Simulation summary

We ran r2SCAN+rVV10 on a neutral vacant Si site (VSi) in N3 P1 Si1 (Cc) (Si-rich growth conditions) and found that its formation energy is 9.21 eV.

When a neutral vacant B site (VB) in B2 Co3 Sr1 (P6/mmm) (vs. pure elements, 36 atoms/cell) is calculated with PBEsol, the formation energy is 2.10 eV.

We ran r2SCAN on a neutral vacant Nd site (VNd) in Ir1 Mg1 Nd4 (F-43m) (Nd-rich growth conditions) and found that its formation energy is 1.91 eV.

When a neutral vacant In site (VIn) in φ-AgIn$_{2}$ (In-rich growth conditions) is calculated with r2SCAN, the formation energy is 0.73 eV.

We ran LDA on neutral Al on the Sb site (AlSb) in ordered AlP$_{0.25}$As$_{0.25}$Sb$_{0.5}$ (Amm2) (vs. pure elements, 48 atoms/cell) (remark: doubtful: it includes the strain energy of another functional's geometry) and found that its formation energy is 2.59 eV.

We ran r2SCAN+U on a neutral In vacancy in InWO4 (Cmmm) (In-rich) and found that its formation energy is 3.93 eV.

We ran r2SCAN on a neutral vacant N site (VN) in Ce3 N11 Si6 (P4bm) (N-rich growth conditions) and found that its formation energy is 4.50 eV.

We ran rMS-RPBEl on a neutral S self-interstitial (S$_{\mathrm{i}}$) in CoS$_{2}$O$_{6}$F$_{2}$ (cobalt(II) fluorosulfate) (P-3) (vs. pure elements, 33 atoms/cell) (remark: doubtful: it includes the strain energy of another functional's geometry) and found that its formation energy is 2.77 eV.

When a neutral vacant U site (VU) in Rh2 Si2 U1 (Fmmm) (vs. pure elements, 30 atoms/cell) is calculated with SevenNet-l3i5 (machine-learned potential), the formation energy is 1.92 eV.

When a neutral vacant Al site (VAl) in L21 Co$_{2}$FeAl (Al-rich growth conditions) is calculated with r2SCAN (remark: ends as Co on Al's site beside a vacancy of Co), the formation energy is 2.88 eV.

We ran r2SCAN+rVV10 on a neutral vacant Cd site (VCd) in ordered Mg$_{0.5}$Cd$_{0.5}$Te (I-42d) (Cd-rich growth conditions) and found that its formation energy is 3.37 eV.

We ran PBEsol on neutral Mg on the Ag site (MgAg) (site 2 of 5) in Ag12 Mg1 Sn3 (P4/mmm) (vs. pure elements, 32 atoms/cell) and found that its formation energy is -0.49 eV.

We ran PBEsol on neutral Cu in an interstitial position (Cu$_{\mathrm{i}}$) in Fe$_{2}$P$_{2}$O$_{7}$ (iron(II) pyrophosphate) (P2$_{1}$/c) (vs. pure elements, 44 atoms/cell) and found that its formation energy is 2.54 eV.

We ran PBEsol on a neutral vacant Al site (VAl) (next to 3 Al, 4 Pt and 3 Ru) in Al4 Ni1 Pt4 Ru3 (Cm) (vs. pure elements, 36 atoms/cell) and found that its formation energy is 1.39 eV.

We ran PBEsol on a neutral vacant Ni site (VNi) (site 1 of 5) in ordered Ni$_{2}$Ge$_{0.75}$Si$_{0.25}$ (Imm2) (vs. pure elements, 36 atoms/cell) and found that its formation energy is 0.08 eV.

We ran r2SCAN on neutral O in an interstitial position (O$_{\mathrm{i}}$) in Cu4 La1 P3 (P4/mmm) (vs. pure elements, 32 atoms/cell) and found that its formation energy is -1.62 eV.

We ran PBEsol on neutral O in an interstitial position (O$_{\mathrm{i}}$) in ordered PtSSe$_{0.8}$Te$_{0.2}$ (P3m1) (vs. pure elements, 45 atoms/cell) (remark: doubtful: it includes the strain energy of another functional's geometry) and found that its formation energy is -1.29 eV.

When a neutral Mg vacancy in Mg2Pd6B (P-62m) (Mg-rich) is calculated with r2SCAN, the formation energy is 2.18 eV.

We ran PET-OMat-S (machine-learned potential) on a neutral vacant Te site (VTe) in Pt2 Te3 (R-3c) (30-atom host supercell, Te-rich regime) and found that its formation energy is 1.66 eV.

When neutral Al on the Rh site (AlRh) in Al4 La1 Pd2 Rh1 (R-3m) (vs. pure elements, 32 atoms/cell) is calculated with HSE06 (remark: doubtful: it includes the strain energy of another functional's geometry), the formation energy is 2.62 eV.

When a neutral Co vacancy (next to 6 Al and 2 Ga) in Co6GaAl5 (Cmmm) (36-atom cell, from the pure elements) is calculated with r2SCAN, the formation energy is 0.92 eV.

We ran r2SCAN on a neutral vacant Mg site (VMg) in Ge6 La4 Mg7 (C2/m) (Wyckoff position 2a at (0, 0, 0), Mg-rich limit) and found that its formation energy is 0.44 eV.

When a neutral vacant Pt site (VPt) (next to 8 Al, 1 Ni, 4 Pt and 1 Ru) in Al5 Ni2 Pt2 Ru1 (P4mm) (vs. pure elements, 40 atoms/cell) is calculated with PET-OMat-S (machine-learned potential), the formation energy is 1.91 eV.

We ran BLYP on a neutral vacant Sr site (VSr) (next to 6 Pt) in Ga1 Pt3 Sr4 (Pmm2) (vs. pure elements, 32 atoms/cell) (remark: doubtful: it includes the strain energy of another functional's geometry) and found that its formation energy is 3.06 eV.